Calculated properties

BaBiAs in P21/m was studied in r2SCAN+rVV10, where its convex hull distance ΔE$_{hull}$ equals 1 meV/atom, its E$_{coh}$ per atom equals 3.52 eV per atom, its DOS at the Fermi level equals 0.37 per eV per atom, its bare linear specific-heat coefficient γ$_b$ equals 2.64 mJ/(mol K²), its density equals 6.92 g/cm3 and its heat of formation with spin-orbit effects included equals -0.921 eV per atom.
TiCrSi2 in Pbam was studied in r²SCAN, where its convex hull distance ΔE$_{hull}$ equals 50 meV/atom, its E$_{coh}$ per atom equals 4.87 eV per atom, its DOS at the Fermi level equals 0.53 per eV per atom, its bare linear specific-heat coefficient γ$_b$ equals 5.04 mJ/(mol K²) and its density equals 4.86 g/cm3.
Within r²SCAN, beta-AuTi$_3$ in Pm$\bar{3}$n is found to have a convex hull distance ΔE$_{hull}$ of 0.0 meV/atom, an E$_{coh}$ per atom of 4.76 eV per atom, a DOS at the Fermi level of 0.85 per eV per atom, a bare linear specific-heat coefficient γ$_b$ of 7.96 mJ/(mol K²), a density of 8.61 g/cm3 and a heat of formation with spin-orbit effects included of -0.424 eV per atom.
Sc$_4$Ni$_2$RhGa intermetallic in R$\bar{3}$m was studied in r²SCAN, where its convex hull distance ΔE$_{hull}$ equals 31 meV/atom, its E$_{coh}$ per atom equals 4.87 eV per atom, its DOS at the Fermi level equals 0.40 per eV per atom, its bare linear specific-heat coefficient γ$_b$ equals 7.52 mJ/(mol K²) and its density equals 5.84 g/cm3.